Q: What does r²SCAN give for Mn4OsIr2Ga [I4/mmm]?
A: The calculated density is 13.08 g/cm³, the signed distance to the hull of all other phases (positive above) is 0 meV per atom, the energy of cohesion is 5.12 eV/atom and the density of states at the Fermi level is 0.51 per eV per atom.

Task: estimate the r2SCAN+rVV10 result for a-Si30.5La3.4O66.1 (remark: a learned potential made the glass; the cells have voids).
Answer: mass density (ρ) 2.69 g/cm³

Task: estimate the r2SCAN+rVV10 result for a-GeSeS (atomic ratio Ge:Se:S = 49:14:37) (remark: a learned potential made the glass).
Answer: mass density (ρ) 3.96 g/cm³

Q: What does r²SCAN give for Ba3FeTiN4 [Pnna]?
A: The calculated density is 5.73 g/cm³, the signed distance to the hull of all other phases (positive above) is 105 meV per atom and the energy of cohesion is 4.80 eV/atom.